Computed values

crystal & symmetry & theory & cell volume (8 atoms) [Å³] & volume per atom [Å³] \\
\hline
TiS3 & P21/m & PET-OMat-S+D3(BJ) (machine-learned potential) & 141.0 & 17.62 \\